{"formula": "InGaAlP3", "sg": "Cm", "xc": "r²SCAN", "unit cell volume (Z = 2) [Å³]": 263.9}
{"formula": "Y3Si2I", "sg": "P-3m1", "xc": "PET-OMat-S (machine-learned potential)", "cell volume V (6 atoms) [Å³]": 166.0}
{"formula": "Ba2Pt6SiAs", "sg": "R-3m", "xc": "MACE-MPA-0 (machine-learned potential)", "cell volume V (hexagonal axes, 30 atoms) [Å³]": 650.0}
{"formula": "yavapaiite-type SrGeP2O8", "sg": "C2/m", "xc": "MACE-MPA-0+D3(BJ) (machine-learned potential)", "unit cell volume [Å³]": 298.3, "number of atoms in the cell": 24}
{"formula": "GaSn2As", "sg": "I-42d", "xc": "PBEsol", "cell volume V (Z = 4) [Å³]": 462.1, "volume per atom [Å³]": 28.88}
{"formula": "SrAl", "sg": "P63/mmc", "xc": "r²SCAN", "unit cell volume [Å³]": 297.7, "number of formula units Z": 4, "volume per atom [Å³]": 37.22}
{"formula": "FeB-type YNi", "sg": "Pnma", "xc": "PBEsol", "volume of the unit cell [Å³]": 155.1, "number of atoms in the cell": 8, "volume per atom [Å³]": 19.39}
{"formula": "TiBiAl2O6", "sg": "P4/mmm", "xc": "MACE-MPA-0 (machine-learned potential)", "volume of the unit cell [Å³]": 104.3, "number of formula units Z": 1}
{"formula": "AgCuCl2", "sg": "P3m1", "xc": "PBE", "unit cell volume [Å³]": 92.84, "number of atoms in the cell": 4, "volume per atom [Å³]": 23.21}
{"formula": "Pd2Pt3Ni2", "sg": "Fmm2", "xc": "r²SCAN", "remark": "doubtful", "unit cell volume [Å³]": 389.5, "number of atoms in the cell": 28}
{"formula": "CoNi2CuSn4", "sg": "P3m1", "xc": "r²SCAN+rVV10", "cell volume (Z = 1) [Å³]": 136.6, "volume per atom [Å³]": 17.07}
{"formula": "AuCu3Sn4", "sg": "Pmma", "xc": "PET-MAD-S 1.6 (machine-learned potential)", "unit-cell volume [Å³]": 318.1, "number of atoms in the cell": 16}